* (10-10) BaGdO3 surface in R-3c, slab thickness = 5.3 Å: PBEsol mean nearest-neighbour distance 2.168 angstrom, film thickness t from the outermost nuclear positions 4.547 angstrom, minimum interatomic distance 2.015 angstrom